[r2SCAN] monoclinic Sc2FeSi2 [C2/m, #12], neutral Sc vacancy, 4i site at (0.19, 0, 0.11), Sc-rich conditions: formation enthalpy = 3.4 eV
[r2SCAN+rVV10] C14H28Co3N6O20P4 [P-1], neutral N vacancy, site 2i at 0.04 0.42 0.65, N-rich: formation enthalpy = 2.2 eV
[vdW-DF3-opt1] monoclinic SnGeSe2 [Cm, #8], neutral Se interstitial, 48-site supercell, all Δμ = 0 relative to the elemental phases (remark: doubtful: it includes the strain energy of another functional's geometry): formation enthalpy = 2.0 eV
[LDA] ScAgTe2 [R3m], neutral Te vacancy (4-fold site), 28-atom cell, from the pure elements (remark: doubtful: it includes the strain energy of another functional's geometry): formation enthalpy = 2.6 eV
[r2SCAN] cubic IrCoGa2 [Fm-3m, #225], neutral Ir antisite on the Ga site, 32-site supercell, all Δμ = 0 relative to the elemental phases: formation enthalpy = 1.5 eV
[MACE-MPA-0 (machine-learned potential)] rhombohedral cesium strontium bromide [R-3, #148], neutral interstitial Xe atom, 30-site supercell, all Δμ = 0 relative to the elemental phases: formation enthalpy = 0.1 eV
[r2SCAN+D3(BJ)] monoclinic BSF [P21/m, #11], neutral S interstitial, 24-site supercell, all Δμ = 0 relative to the elemental phases: formation enthalpy = 1.7 eV
[LDA] triclinic V2AgO6 [P-1, #2], neutral vanadium antisite on the Ag site, 36-site supercell, all Δμ = 0 relative to the elemental phases (remark: doubtful: it includes the strain energy of another functional's geometry): formation enthalpy = -7.0 eV
[PBEsol] monoclinic Lu2ZnO4 [C2/m, #12], neutral O vacancy (site 2 of 4), 28-site supercell, all Δμ = 0 relative to the elemental phases: formation enthalpy = 4.9 eV
[MACE-MPA-0 (machine-learned potential)] Pd2CuSn [P4/mmm], neutral Cu-on-Sn antisite, 32-atom cell, from the pure elements: formation enthalpy = 0.5 eV
[PBEsol] α-molybdenum diboride, neutral interstitial C atom, Mo-rich limit, 24-atom supercell: formation enthalpy = 4.9 eV
[r2SCAN+rVV10] trigonal K2Pt3SnSe6 [P-3m1, #164], neutral Se vacancy, Se-rich regime: formation enthalpy = 3.2 eV
[TM] tetragonal SrRh2Ga2 [I4/mmm, #139], neutral interstitial N atom, 25-site supercell, all Δμ = 0 relative to the elemental phases (remark: doubtful: it includes the strain energy of another functional's geometry): formation enthalpy = 0.6 eV
[r2SCAN+U] orthorhombic Sr4Fe4O11 [Cmmm, #65], neutral O vacancy, O-rich chemical potential, lattice site 2c, frac. coords. [0.5, 0, 0.5]: formation enthalpy = 1.8 eV
[HSE06+D3(BJ)] rhombohedral Zr3TaS8 [R-3m, #166], neutral interstitial C atom, 24-site supercell, all Δμ = 0 relative to the elemental phases (remark: doubtful: it includes the strain energy of another functional's geometry): formation enthalpy = 2.2 eV
[r2SCAN] orthorhombic Cr2NiB2 [Immm, #71], neutral Cr vacancy, Cr-rich regime: formation enthalpy = 3.0 eV